DFT results

intermetallic Th2Co2In (P4/mbm, no. 127) / r2SCAN meta-GGA / conventional cell volume (Z = 2): 218.7 Å³
perovskite FeSrO3 / WC / unit-cell volume (Z = 1): 55.05 Å³
CS2 (P42/mnm, no. 136) / PET-OMAD-S+D3(BJ) (machine-learned potential) (remark: doubtful: it relaxed to a cell whose proportions differ from the given one's by over 8%) / volume of the unit cell (Z = 2): 143.7 Å³
lead oxide (PbO2) (Pbca, no. 61) / r2SCAN meta-GGA / unit-cell volume (24 atoms): 352.8 Å³
Si2GeO6 (C2, no. 5) / rigid-ion Morse (force field) / cell volume V: 247.3 Å³ / number of atoms in the cell: 18
cadmium magnesium zinc telluride (CdMgZn2Te4) (Pm, no. 6) / DFT (PBEsol) / cell volume: 246.0 Å³ / number of atoms in the cell: 8
intermetallic Ti2MoNi (P4/mmm, no. 123) / SCAN+rVV10 / volume of the unit cell: 57.57 Å³ / number of formula units Z: 1
holmium manganese oxide (HoMn2O5) (Pbam, no. 55) / r2SCAN+U / cell volume (32 atoms): 346.6 Å³
vanadium ruthenium silicide (VRuSi) (P-62m, no. 189) / PET-OMat-S (machine-learned potential) / cell volume V (9 atoms): 123.1 Å³ / volume per atom: 13.67 Å³
1T-TiLiS2 (P-3m1, no. 164) / r2SCAN meta-GGA / cell volume V: 63.49 Å³ / number of formula units Z: 1 / volume per atom: 15.87 Å³
lanthanum copper antimonide (LaCuSb) (P63/mmc, no. 194) / r2SCAN meta-GGA / cell volume V: 148.9 Å³ / number of formula units Z: 2
Y12Ga7Si (I4/mcm) / r2SCAN meta-GGA / volume of the conventional unit cell (Z = 4): 2002 Å³ / volume per atom: 25.03 Å³
Sr2Ag6AlGa3 (P-6m2) / r2SCAN meta-GGA / volume of the conventional unit cell (12 atoms): 248.8 Å³ / volume per atom: 20.74 Å³
Ca3LaN3 (P63/mmc) / r2SCAN meta-GGA / unit cell volume (Z = 2): 262.4 Å³
Rb2HfF6 (P-3m1) / r2SCAN meta-GGA / cell volume: 154.2 Å³ / number of formula units Z: 1 / volume per atom: 17.13 Å³
intermetallic TaCrAl6 (P4/mmm, no. 123) / TM / unit cell volume: 118.2 Å³ / number of atoms in the cell: 8
potassium sodium antimonide (KNa2Sb) (Fm-3m, no. 225) / r2SCAN meta-GGA / unit-cell volume: 459.4 Å³ / number of atoms in the cell: 16
BeCd3S2Te2 (Pmm2, no. 25) / PET-MAD-S 1.6 (machine-learned potential) / conventional cell volume (Z = 1): 213.7 Å³ / volume per atom: 26.71 Å³
K3Sb4O13B (P-1, no. 2) / r2SCAN meta-GGA / unit cell volume (42 atoms): 602.7 Å³ / volume per atom: 14.35 Å³
Ti2Sm3NaSb2O14 (C2/m, no. 12) / r2SCAN meta-GGA / cell volume (Z = 2): 547.4 Å³
intermetallic IrPt (R-3m, no. 166) / PET-MAD-S 1.6 (machine-learned potential) / volume of the conventional unit cell (hexagonal axes, Z = 3): 88.60 Å³
intermetallic Au3Zn7Cu (Cm, no. 8) / r2SCAN meta-GGA / unit cell volume: 320.9 Å³ / number of atoms in the cell: 22
ZnAlSbSe (R3m) / HSE06 hybrid DFT / volume of the conventional unit cell (hexagonal axes, Z = 3): 316.7 Å³ / volume per atom: 26.39 Å³
manganese gallium aluminum oxide (MnGa3Al4O12) (P-1, no. 2) / r2SCAN+U / unit cell volume: 366.0 Å³ / number of atoms in the cell: 40 / volume per atom: 9.150 Å³